DFT results

Zn$_{3}$PtTi$_{4}$ (space group Pmma, orthorhombic) by r2SCAN meta-GGA -> mean Bader effective charge Q$_{B}$ of Ti 1.13 e, mean Bader effective charge Q$_{B}$ of Pt -2.12 e, mean Bader effective charge Q$_{B}$ of Zn -0.80 e
Sc$_{33}$GeN$_{31}$ (space group P4mm, tetragonal) by r2SCAN meta-GGA -> volumetric mass density 4.31 g/cm3, decomposition energy ΔE$_{d}$ (compound minus competing phases) 46 meV/atom, E$_{coh}$ per atom 6.46 eV atom⁻¹, Fermi-level density of states 0.10 per eV per atom
ordered AlP$_{0.5}$As$_{0.5}$ (space group P-1, triclinic) by HSE06 hybrid DFT -> DOS within ~0.4 eV of E$_{F}$ 0.140 states/eV per atom
HfEuO$_{3}$ (space group Imma, orthorhombic) by r2SCAN meta-GGA -> magnitude of m$_{s}$(Eu) with SOC 6.69 Bohr magnetons, net spin moment with SOC 6.98 μB per formula unit